Computed values

According to r2SCAN+rVV10 with HSE06 band edges, praseodymium substituting for copper in triclinic CuTiPSe5 [No. 2] (2i position, fractional coordinates 0.04, 0.35, 0.37) (remark: further charges may be stable) has a ZPL of the conduction-band-to-defect transition (initial charge state +2) of 0.76 eV, a Franck–Condon shift for electron capture at charge +2 of 0.18 eV and a peak emission energy E$_{em}$ for electron capture at charge +2 (if radiative) of 0.57 eV.

According to r2SCAN with HSE06 band edges, the C$_{N}$ defect in monoclinic Zr$_{2}$HfCa$_{3}$N$_{6}$ [C2/m] (Wyckoff position 4i (0.17, 0, 0.06)) (remark: further charges may be stable) has a ZPL of the conduction-band-to-defect transition (initial charge state 0) of 0.81 eV, a Franck–Condon shift for electron capture at charge 0 of 0.41 eV, a mean phonon energy E$_{ph}$ for capture of an electron by the 0 charge state of 54 meV, a Huang–Rhys factor (lower bound) for electron capture in the 0 charge state of 7.6, a classical barrier for nonradiative electron capture in the 0 charge state of 0.10 eV and a peak emission energy E$_{em}$ for electron capture at charge 0 (if radiative) of 0.40 eV.

According to r2SCAN with HSE06 band edges, the V$_{P}$ defect in rhombohedral Cd$_{3}$Ag$_{2}$P$_{10}$ [R3m] (site multiplicity 9, Wyckoff letter b, coordinates 0.18, 0.82, 0.24) has a zero-phonon line for hole capture in charge state 0 of 0.89 eV, a Franck–Condon shift for hole capture at charge 0 of 0.30 eV, a mean phonon energy ħω for hole capture at q = 0 of 19 meV, a HR factor S, lower limit (h⁺ capture, charge state 0) of 15.8, a classical hole capture barrier (q = 0) of 0.29 eV and a PL band maximum ħω_max for radiative capture of a VBM hole in charge state 0 of 0.59 eV.

According to r2SCAN with HSE06 band edges, the Tm$_{Sr}$ defect in celestine (strontium sulfate) has a zero-phonon line for hole capture in charge state -3 of 5.64 eV, a Franck–Condon shift for hole capture at charge -3 of 2.63 eV, a mean phonon energy ħω for hole capture at q = -3 of 30 meV, a classical hole capture barrier (q = -3) of 0.86 eV, a PL band maximum ħω_max for radiative capture of a VBM hole in charge state -3 of 3.01 eV and a photoluminescence linewidth at 300 K for recombination of a valence-band hole with the defect in charge state -3 of 0.92 eV.

According to r2SCAN with HSE06 band edges, the Ga$_{i}$ defect in orthorhombic GaBaF$_{5}$ [P2$_{1}$2$_{1}$2$_{1}$] (remark: further charges may be stable) has a zero-phonon line for hole capture in charge state +2 of 4.63 eV, a Franck–Condon shift for hole capture at charge +2 of 2.56 eV, a PL band maximum ħω_max for radiative capture of a VBM hole in charge state +2 of 2.07 eV and a photoluminescence linewidth at 300 K for recombination of a valence-band hole with the defect in charge state +2 of 0.95 eV.

According to r2SCAN with HSE06 band edges, the O$_{N}$ defect in triclinic CrSr$_{2}$N$_{3}$ [P$\bar{1}$] (Wyckoff position 2i (0.4, 0.84, 0.91)) (remark: further charges may be stable) has a zero-phonon line for hole capture in charge state 0 of 1.05 eV, a Franck–Condon shift for hole capture at charge 0 of 0.44 eV, a mean phonon energy ħω for hole capture at q = 0 of 73 meV, a HR factor S, lower limit (h⁺ capture, charge state 0) of 6.0, a classical hole capture barrier (q = 0) of 0.21 eV and a PL band maximum ħω_max for radiative capture of a VBM hole in charge state 0 of 0.61 eV.

According to r2SCAN with HSE06 band edges, Tb on Ca's site in scheelite-type CaMoO4 [I41/a] (remark: further charges may be stable) has a zero-phonon line for hole capture in charge state 0 of 3.77 eV, a Franck–Condon shift for hole capture at charge 0 of 0.90 eV, a mean phonon energy ħω for hole capture at q = 0 of 83 meV, a HR factor S, lower limit (h⁺ capture, charge state 0) of 10.8, a classical hole capture barrier (q = 0) of 2.29 eV and a PL band maximum ħω_max for radiative capture of a VBM hole in charge state 0 of 2.87 eV.

At the r2SCAN with HSE06 band edges level, the N$_{O}$ defect in rhombohedral Nb$_{3}$TaLi$_{4}$O$_{12}$ [R3] (site multiplicity 9, Wyckoff letter b, coordinates 0.01, 0.38, 0.97) shows a ZPL of the conduction-band-to-defect transition (initial charge state 0) of 3.06 eV, a Franck–Condon shift for electron capture at charge 0 of 1.24 eV, a mean phonon energy E$_{ph}$ for capture of an electron by the 0 charge state of 62 meV, a Huang–Rhys factor (lower bound) for electron capture in the 0 charge state of 19.9, a classical barrier for nonradiative electron capture in the 0 charge state of 0.67 eV and a peak emission energy E$_{em}$ for electron capture at charge 0 (if radiative) of 1.82 eV.

At the r2SCAN with HSE06 band edges level, the O$_{i}$ defect in triclinic SrBi$_{6}$O$_{20}$P$_{4}$ [P$\bar{1}$] shows a zero-phonon line for hole capture in charge state -1 of 2.60 eV and a Franck–Condon shift for hole capture at charge -1 of 2.80 eV.

According to r2SCAN with HSE06 band edges, the Sb$_{Ge}$ defect in triclinic Ca$_{5}$Ge$_{3}$O$_{11}$ [P$\bar{1}$] (Wyckoff position 2i (0.21, 0.21, 0.02)) has a zero-phonon line for hole capture in charge state -1 of 2.81 eV, a Franck–Condon shift for hole capture at charge -1 of 1.24 eV, a mean phonon energy ħω for hole capture at q = -1 of 55 meV, a HR factor S, lower limit (h⁺ capture, charge state -1) of 22.6, a classical hole capture barrier (q = -1) of 0.50 eV and a PL band maximum ħω_max for radiative capture of a VBM hole in charge state -1 of 1.57 eV.

At the r2SCAN with HSE06 band edges level, the Cu$_{i}$ defect in orthorhombic SiO$_{2}$ (silica) [C222$_{1}$] shows a zero-phonon line for hole capture in charge state 0 of 5.38 eV, a Franck–Condon shift for hole capture at charge 0 of 1.62 eV, a PL band maximum ħω_max for radiative capture of a VBM hole in charge state 0 of 3.76 eV and a photoluminescence linewidth at 300 K for recombination of a valence-band hole with the defect in charge state 0 of 0.76 eV.

At the r2SCAN with HSE06 band edges level, O vacancy in SrCa4O5 [C2/m] (site 2c at 0 0 0.5) (remark: further charges may be stable) shows a ZPL of the conduction-band-to-defect transition (initial charge state +2) of 2.87 eV, a Franck–Condon shift for electron capture at charge +2 of 0.83 eV, a mean phonon energy E$_{ph}$ for capture of an electron by the +2 charge state of 52 meV, a Huang–Rhys factor (lower bound) for electron capture in the +2 charge state of 15.8, a classical barrier for nonradiative electron capture in the +2 charge state of 1.26 eV and a peak emission energy E$_{em}$ for electron capture at charge +2 (if radiative) of 2.04 eV.

At the r2SCAN with HSE06 band edges level, the V$_{Al}$ defect in hexagonal AlInO$_{3}$ [P6$_{3}$/mmc] (remark: further charges may be stable) shows a ZPL of the conduction-band-to-defect transition (initial charge state 0) of 2.35 eV, a Franck–Condon shift for electron capture at charge 0 of 0.49 eV, a mean phonon energy E$_{ph}$ for capture of an electron by the 0 charge state of 71 meV, a Huang–Rhys factor (lower bound) for electron capture in the 0 charge state of 6.9, a classical barrier for nonradiative electron capture in the 0 charge state of 1.77 eV and a peak emission energy E$_{em}$ for electron capture at charge 0 (if radiative) of 1.86 eV.

According to r2SCAN with HSE06 band edges, Cl on S's site in Ag3AsS4 [Pmn21] (site 4b at 0.23 0.66 0.58) has a zero-phonon line for hole capture in charge state 0 of 0.81 eV, a Franck–Condon shift for hole capture at charge 0 of 0.42 eV, a mean phonon energy ħω for hole capture at q = 0 of 13 meV, a HR factor S, lower limit (h⁺ capture, charge state 0) of 31.7, a classical hole capture barrier (q = 0) of 0.09 eV and a PL band maximum ħω_max for radiative capture of a VBM hole in charge state 0 of 0.40 eV.

At the HSE06 level, interstitial La in LaTaO4 [Cmc21] (remark: The perfect crystal gains by a distortion that a defect or a carrier set off in another calculation, so it is probably unstable at 0 K, and these numbers are for the undistorted form) shows a zero-phonon line for hole capture in charge state +2 of 4.52 eV, a Franck–Condon shift for hole capture at charge +2 of 0.91 eV, a mean phonon energy ħω for hole capture at q = +2 of 71 meV, a HR factor S, lower limit (h⁺ capture, charge state +2) of 12.8, a classical hole capture barrier (q = +2) of 3.61 eV and a PL band maximum ħω_max for radiative capture of a VBM hole in charge state +2 of 3.62 eV.

At the r2SCAN with HSE06 band edges level, the B$_{O}$ defect in cubic Dy$_{2}$O$_{3}$ (dysprosium oxide) [Ia$\bar{3}$] (remark: further charges may be stable) shows a zero-phonon line for hole capture in charge state +2 of 3.46 eV, a Franck–Condon shift for hole capture at charge +2 of 0.92 eV, a mean phonon energy ħω for hole capture at q = +2 of 50 meV, a HR factor S, lower limit (h⁺ capture, charge state +2) of 18.3, a classical hole capture barrier (q = +2) of 1.76 eV and a PL band maximum ħω_max for radiative capture of a VBM hole in charge state +2 of 2.54 eV.